Calculated properties

CaScPt₂Zn (I4̄m2) / r2SCAN / avg. Bader vol. (Ca) 14.0 Å^3 / avg. Bader vol. (Sc) 11.1 Å^3 / avg. Bader vol. (Pt) 29.7 Å^3 / avg. Bader vol. (Zn) 16.3 Å^3
Cd₆S₂SeTe₃ (C2/m) / TM / electronic density of states near the Fermi level (within about 0.4 eV) 0.245 states/eV per atom